| Crystal | Space group | Functional | Result |
|---|---|---|---|
| K6LiFe24S26Cl | Pmm2, no. 25 | r2SCAN shifted to the HSE06 gap | calculated E_onset − Eg 0.00 eV; direct-transition absorption onset at α = 10 × 10⁴ cm⁻¹ 2.27 eV; direct absorption coefficient at 589 nm 5.5 per μm; ideal solar cell efficiency for a 0.5 μm thick absorber with direct absorption only 30.3 % |
| NaTiGe(PO4)3 | R-3 | r2SCAN shifted to the HSE06 gap | direct-transition absorption onset at α = 1 × 10⁴ cm⁻¹ 4.93 eV; calculated E_onset − Eg 0.01 eV; direct-transition absorption onset at α = 10 × 10⁴ cm⁻¹ 5.01 eV; direct absorption coefficient at 589 nm 0.00 per μm; ideal solar cell efficiency for a 0.5 μm thick absorber with direct absorption only 0.0 % |